First-principles data

Compound  Symmetry  Theory  Result
MnP-type PtGe  Pnma  r2SCAN  isochoric heat capacity (50 K) 19.2 J/(mol K); isochoric heat capacity (100 K) 35.6 J/(mol K); isochoric heat capacity (200 K) 45.4 J/(mol K); isochoric heat capacity (298 K) 47.8 J/(mol K); isochoric heat capacity (600 K) 49.4 J/(mol K); isochoric heat capacity (1000 K) 49.6 J/(mol K)
MnCu3Se4  P-43m, no. 215  r2SCAN  isochoric heat capacity (50 K) 69.6 J/(mol K); isochoric heat capacity (100 K) 134.4 J/(mol K); isochoric heat capacity (200 K) 177.6 J/(mol K); isochoric heat capacity (298 K) 189.6 J/(mol K); isochoric heat capacity (600 K) 196.8 J/(mol K); isochoric heat capacity (1000 K) 198.4 J/(mol K)
Sr4Ba3O7  Immm, no. 71  r2SCAN  vibrational entropy (50 K) 43 J/(mol K); vibrational entropy (100 K) 146 J/(mol K); vibrational entropy (200 K) 321 J/(mol K); vibrational entropy (298 K) 444 J/(mol K); vibrational entropy (600 K) 678 J/(mol K); vibrational entropy (1000 K) 853 J/(mol K)
Ni3Co5Pt2  P3m1, no. 156  PBEsol+DMFT  electronic heat capacity coefficient γ 221.1 mJ/(mol K²)